Simulation summary

compound; space group; theory; result; experimental value
zinc orthoarsenite (Zn₃As₂O₆); No. 14; r2SCAN shifted to the HSE06 gap; "refractive index (589 nm, 38° from c) 1.81; n (λ = 589 nm, E at 46° to a) 1.83; b-axis refractive index at 589 nm 1.85"; Zn3As2O6 (reinerite, Pbam): refractive index = 1.82 (at 589 nm, greatest principal value)
Cs2PdSe8; I41/acd; r2SCAN+rVV10 shifted to the HSE06 gap; "ordinary index no at 589 nm (E ⊥ c) 3.00; refractive index n in the crystallographic c direction at λ = 589 nm 2.67"; -
BaCa3Si10O6N12; P1; r2SCAN shifted to the HSE06 gap; "n (λ = 589 nm, E at 55° to a) 1.88; refractive index (589 nm, 30° from c) 1.89; n (λ = 589 nm, E at 37° to a) 1.91"; -
C8H22I6N2Pb; P21/c; r2SCAN+rVV10 shifted to the HSE06 gap; "b-axis refractive index at 589 nm 2.03; refractive index (589 nm, 18° from c) 2.06; n (λ = 589 nm, E at 20° to a) 2.15"; -